Simulation summary

Formula; Space group; Functional; Remark; Result
K2PrSbS4; P-1; r2SCAN+rVV10; 4f moments left out; net magnetic moment 0.00 μB per formula unit
CuB4O7; Cmcm; DFT (r2SCAN); -; magnetic moment 0.00 μB/formula unit
AgCo3Ca2; R-3m, rhombohedral; DFT (PBEsol); another spin order may be lower; magnetic moment 3.48 μB/formula unit
Ba2ScOsO6; Fm-3m; DFT (PBE); -; net magnetic moment 0.00 μB per formula unit
Sn4PtTe2; P-3m1, trigonal; DFT (r2SCAN); -; net magnetisation per formula unit 0.00 Bohr magnetons
Na3ReO5; P3121; DFT (r2SCAN); -; magnetic moment per formula unit 0.00 μB
1T-chromium disulfide; -; HSEsol; -; total spin moment per formula unit 2.14 μB
AgY2Li2; P4/nmm, tetragonal; DFT (PBE); -; magnetic moment 0.2 μB per formula unit
Cs3NaTe; Pnma; DFT (PBE); -; magnetic moment per formula unit 0.00 μB
NiUP2; P4/nmm, tetragonal; DFT (PBEsol); another spin order may be lower; net magnetic moment 1.10 μB per formula unit
ZrTlKF8; C2/c, monoclinic; hybrid DFT (HSE06); -; magnetic moment 0.00 μB/formula unit
SbVO4; P21/c, monoclinic; DFT (r2SCAN); not the ground state; total magnetic moment 2.00 μB/formula unit
FeCuSb; P4/nmm, tetragonal; r2SCAN+rVV10; -; total spin moment per formula unit 2.58 μB
La16Si11Sb; P-4, tetragonal; DFT (r2SCAN); -; total magnetic moment 0.00 μB/formula unit
GaHfPd2; P63/mmc, hexagonal; DFT (r2SCAN); -; net moment 0.00 μB/formula unit
Fe2Mn2V2GeSi4; Ibam, orthorhombic; DFT (r2SCAN); -; M_tot 0.00 μB per formula unit
ScCoNiGe2; I-4m2; hybrid DFT (HSE06); another spin order may be lower; total magnetic moment 1.51 μB per formula unit
spinel MnFe2O4; Fd-3m; PBE0; -; total magnetic moment 5.00 μB per formula unit
K2Mn2P2O7F2; Pbcn, orthorhombic; r2SCAN+U; -; total spin moment per formula unit 0.00 μB
SnHfO3; R-3, rhombohedral; DFT (r2SCAN); -; net magnetisation per formula unit 0.00 Bohr magnetons
PdMnGe2; Pmn21, orthorhombic; DFT (r2SCAN); -; magnetic moment 2.95 μB per formula unit
In5Bi3O12; Ia-3d, cubic; hybrid DFT (HSE06); -; M_tot 0.00 μB per formula unit
NiRb2Cl5; I4mm, tetragonal; DFT (LDA); -; total spin moment 1.00 μB per formula unit
Zn6Ag6Y; Immm, orthorhombic; DFT (r2SCAN); -; total magnetic moment 0.00 μB per formula unit
Fe3Mo3ZrSi6; Cmm2, orthorhombic; PW91; not the ground state; net moment per formula unit 6.05 μB
TiRe2Si2; I4/mmm; DFT (r2SCAN); -; net magnetic moment 0.00 μB per formula unit
NiFe7; I4/mmm, tetragonal; N12; -; magnetic moment per formula unit 17.24 μB
Ba8As2P3; Cmmm; r2SCAN+rVV10; -; total magnetic moment per formula unit 0.94 μB
RuBa2H6; Fm-3m, cubic; r2SCAN+rVV10; -; magnetic moment 0.00 μB/formula unit
RbLaO4C; P-6m2, hexagonal; DFT (r2SCAN); -; net moment 0.00 μB/formula unit
Heusler SnCo2Sc; -; DFT (r2SCAN); -; net magnetic moment 0.00 μB/formula unit
MgBa2Li3Sb4; P-4m2, tetragonal; DFT (r2SCAN); -; total magnetic moment per formula unit 0.00 μB